{"formula": "Mo12NbO48SbZr4", "sg": "No. 143", "xc": "r²SCAN+rVV10", "volume of the conventional unit cell (66 atoms) [Å³]": 994.0}